When YGa on 6H-SiC(0001) is calculated with r2SCAN with HSE06 band edges (remark: this method failed its lab check), the Schottky barrier height for electrons is 0.99 eV and the Schottky barrier height for holes is 1.92 eV.

We ran r2SCAN+rVV10 with HSE06 band edges on β-NaFeO2-structured MgSiN$_{2}$(010) covered by Mo(110) and found that its Schottky barrier height for electrons is 2.75 eV.

When a 1L WSe$_{2}$ channel with an a-Si$_{0.8}$Hf$_{0.2}$O$_{2}$ dielectric is calculated with r2SCAN with hybrid band edges (remark: a learned potential made the glass; this method failed its lab check), the conduction-band offset ΔE$_{c}$ (Si$_{0.8}$Hf$_{0.2}$O$_{2}$ relative to WSe$_{2}$) is 2.256 eV and the valence-band offset ΔE$_{v}$ (barrier for holes) is 4.937 eV.

We ran r2SCAN with HSE06 band edges on the Ti$_{2}$Pd–BP(110) interface (remark: this method failed its lab check) and found that its Schottky barrier height for electrons is 1.39 eV and its Schottky barrier height for holes is 0.56 eV.

When a GaN channel with an a-P$_{2}$Si$_{2}$O$_{9}$ dielectric is calculated with r2SCAN with hybrid band edges (remark: a learned potential made the glass; this method failed a lab check: barrier for electrons), the conduction-band offset ΔE$_{c}$ (P$_{2}$Si$_{2}$O$_{9}$ relative to GaN) is 4.27 eV.

We ran r2SCAN with HSE06 band edges on the Ta$_{5}$Si$_{3}$–Si(111) interface, with S segregation (remark: this method failed its lab check) and found that its Schottky barrier height for electrons is 0.29 eV and its Schottky barrier height for holes is 0.83 eV.

When the ErAu–ZnO(0001) interface is calculated with r2SCAN with HSE06 band edges (remark: this method failed its lab check; 4f levels left out), the Schottky barrier height for electrons is 0.36 eV and the Schottky barrier height for holes is 2.14 eV.

When trigonal MgCl$_{2}$(0001) with an orthorhombic Nb$_{2}$B$_{3}$(010) overlayer is calculated with r2SCAN+rVV10 with HSE06 band edges (remark: this method failed a lab check: a barrier's change between two metals on one substrate), the Schottky barrier height for electrons is 0.301 eV and the Schottky barrier height for holes is 6.70 eV.

When the Ni$_{3}$Si–Si(100) interface is calculated with r2SCAN with HSE06 band edges (remark: this method failed its lab check), the Schottky barrier height for electrons is 0.59 eV and the Schottky barrier height for holes is 0.52 eV.

When tetragonal MgSiAs$_{2}$(100) with a hexagonal Hf$_{3}$Al$_{3}$C$_{5}$(0001) overlayer is calculated with r2SCAN+rVV10 with HSE06 band edges (remark: this method failed a lab check: a barrier's change between two metals on one substrate), the Schottky barrier height for electrons is 0.829 eV and the Schottky barrier height for holes is 0.928 eV.

We ran r2SCAN with HSE06 band edges on Sc3FeC4 on AlGaN2(10-10) (remark: this method failed its lab check) and found that its Schottky barrier height for electrons is 1.88 eV and its Schottky barrier height for holes is 2.30 eV.

We ran r2SCAN+rVV10 with HSE06 band edges on the Au(110)/1L phosphorene junction (remark: this method failed a lab check: a barrier's change between two contacts, against spectra) and found that its Schottky barrier height for electrons is 0.447 eV and its Schottky barrier height for holes is 1.07 eV.

When InSe(0001) (P6$_{3}$/mmc) with a hexagonal TaB$_{2}$(0001) overlayer is calculated with r2SCAN+rVV10 with HSE06 band edges (remark: this method failed a lab check: a barrier's change between two metals on one substrate), the Schottky barrier height for electrons is 0.52 eV and the Schottky barrier height for holes is 0.60 eV.

We ran r2SCAN+rVV10 with HSE06 band edges on I4/mmm In(001) on Pmn21 Cu2CdSiSe4(010) (remark: this method failed a lab check: a barrier's change between two metals on one substrate) and found that its Schottky barrier height for electrons is 0.321 eV and its Schottky barrier height for holes is 1.25 eV.

When W(110) on Y2SiO5(−111) (X2 oxyorthosilicate structure) is calculated with r2SCAN+rVV10 with HSE06 band edges, the Schottky barrier height for electrons is 2.22 eV.

We ran r2SCAN with HSE06 band edges on ZrMo2 on c-BN(110) (remark: this method failed its lab check) and found that its Schottky barrier height for electrons is 3.11 eV and its Schottky barrier height for holes is 2.68 eV.

We ran r2SCAN with hybrid band edges on a GaN channel with an a-Sm$_{0.7}$Si$_{0.3}$O$_{1.65}$ dielectric (remark: a learned potential made the glass; this method failed a lab check: barrier for electrons; 4f levels left out) and found that its conduction-band offset ΔE$_{c}$ (Sm$_{0.7}$Si$_{0.3}$O$_{1.65}$ relative to GaN) is 1.751 eV.

When the TiN–InGaP$_{2}$(001) interface is calculated with r2SCAN with HSE06 band edges (remark: this method failed a lab check: a barrier's change between two contacts on one III–V crystal; this method failed a lab check: a barrier's change between two nitrides or other such compounds on Si or Ge), the Schottky barrier height for electrons is 0.96 eV.

When cubic ScN(100) with an α-Th(100) overlayer is calculated with r2SCAN+rVV10 with HSE06 band edges (remark: this method failed a lab check: a barrier's change between two metals on one substrate), the Schottky barrier height for electrons is -0.15 eV and the Schottky barrier height for holes is 1.08 eV.

We ran r2SCAN+rVV10 with HSE06 band edges on orthorhombic perovskite-structured CaTiO$_{3}$(001) covered by Mo(110) and found that its Schottky barrier height for electrons is 0.0409 eV.

We ran r2SCAN+rVV10 with HSE06 band edges on hexagonal InN(10-10) with an orthorhombic ZrPtGe(001) overlayer (remark: this method failed a lab check: a barrier's change between two metals on one substrate) and found that its Schottky barrier height for electrons is -0.69 eV and its Schottky barrier height for holes is 1.37 eV.

We ran r2SCAN with hybrid band edges on an InP channel with an a-Hf$_{0.9}$Dy$_{0.1}$O$_{1.95}$ dielectric (remark: a learned potential made the glass; this method failed its lab check; 4f levels left out) and found that its conduction-band offset ΔE$_{c}$ (Hf$_{0.9}$Dy$_{0.1}$O$_{1.95}$ relative to InP) is 2.571 eV and its valence-band offset ΔE$_{v}$ (barrier for holes) is 2.119 eV.

We ran r2SCAN+rVV10 with HSE06 band edges on rhombohedral NaInSe$_{2}$(10-14) with a tetragonal Zr$_{3}$Te(110) overlayer (remark: this method failed a lab check: a barrier's change between two metals on one substrate) and found that its Schottky barrier height for electrons is -0.24 eV and its Schottky barrier height for holes is 2.02 eV.

When the RhGe–Ge(100) interface is calculated with r2SCAN with HSE06 band edges, the Schottky barrier height for electrons is 0.68 eV and the Schottky barrier height for holes is -0.03 eV.

We ran r2SCAN+rVV10 with HSE06 band edges on Fm-3m Ir(111) on Cmc21 Zn2PN3(100) (remark: this method failed a lab check: a barrier's change between two metals on one substrate) and found that its Schottky barrier height for electrons is 2.32 eV and its Schottky barrier height for holes is 1.90 eV.

We ran r2SCAN+rVV10 with HSE06 band edges on rhombohedral Al$_{2}$O$_{3}$(0001) with a monoclinic HfTe$_{3}$(001) overlayer (remark: this method failed a lab check: a barrier's change between two metals on one substrate) and found that its Schottky barrier height for electrons is 6.44 eV and its Schottky barrier height for holes is 1.75 eV.

When trigonal ZrS$_{2}$(0001) with a TaN(11-20) (P-6m2) overlayer is calculated with r2SCAN+rVV10 with HSE06 band edges (remark: this method failed a lab check: a barrier's change between two metals on one substrate), the Schottky barrier height for electrons is 0.20 eV and the Schottky barrier height for holes is 1.47 eV.

We ran r2SCAN with HSE06 band edges on the ScZn–Ga$_{2}$AsP(001) interface (remark: this method failed its lab check) and found that its Schottky barrier height for electrons is 0.83 eV and its Schottky barrier height for holes is 0.97 eV.

We ran r2SCAN+rVV10 with HSE06 band edges on Pm-3m PrCd(110) on P212121 Ag2SiO3(001) (remark: this method failed a lab check: a barrier's change between two metals on one substrate; 4f levels left out) and found that its Schottky barrier height for electrons is 0.202 eV and its Schottky barrier height for holes is 1.82 eV.

We ran r2SCAN with HSE06 band edges on the PdGa–CdSe(0001) interface (remark: this method failed its lab check) and found that its Schottky barrier height for electrons is -0.13 eV and its Schottky barrier height for holes is 1.54 eV.

We ran r2SCAN with HSE06 band edges on the Pd$_{3}$B–AlGaN$_{2}$(10-10) interface (remark: this method failed its lab check) and found that its Schottky barrier height for electrons is 2.19 eV and its Schottky barrier height for holes is 1.99 eV.

We ran r2SCAN with hybrid band edges on a 4H-SiC channel with an a-Nd$_{0.7}$Al$_{0.3}$O$_{1.5}$ dielectric (remark: a learned potential made the glass; this method failed a lab check: barrier for electrons; 4f levels left out) and found that its conduction-band offset ΔE$_{c}$ (Nd$_{0.7}$Al$_{0.3}$O$_{1.5}$ relative to 4H-SiC) is 0.657 eV.